DFT results

We ran r²SCAN on Na3Mg2SbS6 [C2/m] and found that its mean electron mass is 1.10 electron masses. We ran GGA-PBEsol on Ca2ThS4 [Cmmm] and found that its mean electron mass is 0.61 electron masses. We ran r²SCAN on NaLiTeF6 [P42nm] and found that its mean electron mass is 5.70 electron masses. We ran r²SCAN+rVV10 on (H3O)F [Pnma] and found that its mean electron mass is 0.54 electron masses. When Ga6Si5 [R-3c] is calculated with HSE, the mean electron mass is 0.18 electron masses. We ran HSE on Ga4PAsSb2 [P-4m2] and found that its mean electron mass is 0.06 electron masses. We ran rev-vdW-DF2 on SrSn4Se5 [Immm] (remark: doubtful: the gap is so narrow that the bands may be inverted) and found that its mean electron mass is 0.14 electron masses. We ran r²SCAN on CuNbO3 [R-3] and found that its mean electron mass is 3.10 electron masses.